## NdTeCl in P4/nmm, holes
HSE06 hybrid DFT results
(S²σ/τ)_max at T = 300 K: 12 ×10¹⁰ W/(m K² s)
(S²σ/τ)_max at T = 600 K: 25 ×10¹⁰ W/(m K² s)
(S²σ/τ)_max at T = 900 K: 36 ×10¹⁰ W/(m K² s)

## GaMoO4F in P4/nmm, holes
r2SCAN+SOC results
(S²σ/τ)_max at T = 300 K: 7.7 ×10¹⁰ W/(m K² s)
(S²σ/τ)_max at T = 600 K: 21 ×10¹⁰ W/(m K² s)
(S²σ/τ)_max at T = 900 K: 29 ×10¹⁰ W/(m K² s)

## GaGeS in R-3m, holes
r2SCAN+SOC results
remark: The undoped crystal's own electrons and holes change the coefficient by 10 μV/K or more up to 10¹⁸ per cm³ at 600 K and up to 10¹⁹ at 900 K, and the second set's often at heavier doping and lower temperature too. Those values, of which some even have their sign reversed, hang on the gap, and on giving electrons and holes the same relaxation time. r2SCAN usually makes a gap too narrow. HSE06 gives these bands a gap of 0.67 eV
(S²σ/τ)_max at T = 300 K: 4.7 ×10¹⁰ W/(m K² s)
(S²σ/τ)_max at T = 600 K: 14 ×10¹⁰ W/(m K² s)
(S²σ/τ)_max at T = 900 K: 23 ×10¹⁰ W/(m K² s)

## SSe2 in P21, no. 4, holes
HSE06+SOC results
(S²σ/τ)_max at T = 300 K: 6.4 ×10¹⁰ W/(m K² s)
(S²σ/τ)_max at T = 600 K: 22 ×10¹⁰ W/(m K² s)
(S²σ/τ)_max at T = 900 K: 41 ×10¹⁰ W/(m K² s)